Calculations on CsSeS (space group C2/c) with r2SCAN+rVV10 yield a cell volume (24 atoms) of 872.6 Å³.

Calculations on Ca2ScAu4Ga3 (space group P-4m2) with r2SCAN meta-GGA yield a cell volume (10 atoms) of 210.1 Å³.

Calculations on Cd$_{2}$ZnSTe$_{2}$ (space group #119) with Stillinger-Weber (force field) yield a cell volume (Z = 2) of 346.5 Å³.

With MACE-MPA-0 (machine-learned potential), we obtain for Pt$_{3}$Sb$_{2}$Se$_{2}$ (space group #199) a cell volume (Z = 4) of 610.6 Å³ and a volume per atom of 21.81 Å³.

With DFT-LDA, we obtain for spinel Sc$_{2}$ZnO$_{4}$ a cell volume of 639.6 Å³ and a number of formula units Z of 8.

With r2SCAN meta-GGA, we obtain for FePd5 (space group Cmmm) a cell volume (Z = 2) of 174.8 Å³.

With HSE06 hybrid DFT, we obtain for Pd$_{2}$AsTe$_{3}$ (space group #164) a cell volume of 276.0 Å³, a number of formula units Z of 2 and a volume per atom of 23.00 Å³.

With r2SCAN+rVV10, we obtain for Li$_{2}$MgCl$_{4}$ (space group #121) a cell volume (Z = 2) of 322.0 Å³.

Calculations on HfNbC$_{2}$ (space group #123) with revTPSS yield a cell volume of 46.76 Å³ and a number of formula units Z of 1.

With rev-vdW-DF2, we obtain for tetragonal TlInSe2 (space group I4/mcm) a cell volume of 451.7 Å³ and a number of formula units Z of 4.

Calculations on NaBeSi2P (space group P3m1) with r2SCAN meta-GGA yield a cell volume (5 atoms) of 91.10 Å³.

With r2SCAN meta-GGA, we obtain for TiPd$_{5}$Zn$_{4}$ (space group #123) a cell volume (10 atoms) of 142.3 Å³.

With r2SCAN meta-GGA, we obtain for Cu$_{2}$SiS$_{2}$Se (space group #44) a cell volume (12 atoms) of 222.2 Å³.

With PET-OMat-S (machine-learned potential), we obtain for Ba$_{2}$LaNbO$_{6}$ (space group #12) a cell volume of 333.2 Å³ and a number of formula units Z of 2.

With r2SCAN+rVV10, we obtain for C$_{11}$H$_{11}$NO$_{6}$ (space group #2) a cell volume (Z = 2) of 530.1 Å³.

Calculations on Fe$_{2}$CoPd (space group #187) with DFT (PBEsol) yield a cell volume of 48.48 Å³, a number of formula units Z of 1 and a volume per atom of 12.12 Å³.